PbAs2O6 (space group P-31m) was studied in G0W0 from r2SCAN, where its electrons' onset of fast impact ionisation by G0W0 equals 9.11 eV, its calculated band gap by G0W0, as the ionisation rates use it equals 4.68 eV, its holes' onset of fast impact ionisation by G0W0 equals 7.9 eV and its lifetime of electrons 15 eV above the conduction bottom by G0W0 equals 2.07 fs.